First-principles data

[r²SCAN+rVV10] InY3Te2 (Immm, No. 71): Re(ε) at 633 nm = 2.6, Im(ε) at 633 nm = 11
[r2SCAN] InZn4Au3Sr2 (P-4m2, No. 115): Re(ε) at 633 nm = -15, Im(ε) at 633 nm = 15
[r2SCAN] Cu2TiZrGe4 (P4mm, No. 99): Re(ε) at 633 nm = 4.3, Im(ε) at 633 nm = 25
[r2SCAN] GaAgBa2 (P2_1/m, No. 11): Re(ε) at 633 nm = -3.7, Im(ε) at 633 nm = 14
[r2SCAN] CuPtSc (Cmcm, No. 63): Re(ε) at 633 nm = 5.9, Im(ε) at 633 nm = 15
[r2SCAN] hexagonal NiCoP (P-62m, No. 189): Re(ε) at 633 nm = 6.7, Im(ε) at 633 nm = 21
[r2SCAN] ZnRh2Mn (Fm-3m, No. 225): Re(ε) at 633 nm = -0.88, Im(ε) at 633 nm = 23
[r²SCAN+rVV10] BaRuInP (P4/nmm): Re(ε) at 633 nm = -4.7, Im(ε) at 633 nm = 9.5
[r2SCAN] Al8Cu2Co3 (Cmmm, No. 65): Re(ε) at 633 nm = -2.5, Im(ε) at 633 nm = 13
[r2SCAN] In2Au2La (P4/nmm, No. 129): Re(ε) at 633 nm = -8.0, Im(ε) at 633 nm = 15
[r2SCAN] SnGa2Au4 (R-3m, No. 166): Re(ε) at 633 nm = -21, Im(ε) at 633 nm = 18
[r2SCAN] Ba2PtIn (Amm2): Re(ε) at 633 nm = -0.06, Im(ε) at 633 nm = 14